Simulation summary

| Compound | Space group | Functional | Remark | Result |
|---|---|---|---|---|
| Lu2TeO6 | P42/mnm | r2SCAN | - | cell volume V (Z = 2) 234.5 Å³; volume per atom 13.03 Å³ |
| Ag2GeS3 | Cmc21 | r2SCAN | - | cell volume V (Z = 4) 536.6 Å³; volume per atom 22.36 Å³ |
| DyNiSi2 | Cmcm | PBEsol | not the ground state | cell volume V 252.8 Å³; number of formula units Z 4 |
| Al3GaNAs3 | Cm | PBE | - | cell volume V (16 atoms) 312.7 Å³ |
| BiCuO2 | P4mm, no. 99 | MACE-MPA-0 (machine-learned potential) | - | cell volume V 61.73 Å³; number of formula units Z 1; volume per atom 15.43 Å³ |
| CsLuP2S6 | P-1, no. 2 | r2SCAN+rVV10 | - | cell volume V (Z = 2) 529.4 Å³; volume per atom 26.47 Å³ |
| L12 Al3Y | - | PBEsol | - | cell volume V (4 atoms) 75.24 Å³ |
| hcp Zn | P63/mmc | PBEsol | - | cell volume V 27.92 Å³; number of atoms in the cell 2; volume per atom 13.96 Å³ |
| AgInMg2S4 | Fmm2, no. 42 | PBEsol | - | cell volume V (Z = 4) 740.5 Å³ |
| Ga2SSe2 | Cm, no. 8 | r2SCAN+D3(BJ) | - | cell volume V 443.5 Å³; number of formula units Z 4 |
| InScAl2O6 | I-42m | RPBE | - | cell volume V (20 atoms) 203.8 Å³ |
| Ir3Mn | P4/mmm, no. 123 | PBEsol | not the ground state | cell volume V 53.69 Å³; number of formula units Z 1; volume per atom 13.42 Å³ |
| BaClO2Y | P4mm, no. 99 | LDA | - | cell volume V 108.3 Å³; number of formula units Z 1 |
| AuCuV10 | C2/m, no. 12 | PBEsol | - | cell volume V 315.0 Å³; number of formula units Z 2 |
| CrMn5Ti6 | Cmmm, no. 65 | PET-OMat-S (machine-learned potential) | - | cell volume V (Z = 2) 323.8 Å³; volume per atom 13.49 Å³ |
| Si2Sn | Cm, no. 8 | GFN1-xTB (tight binding) | - | cell volume V (24 atoms) 591.8 Å³ |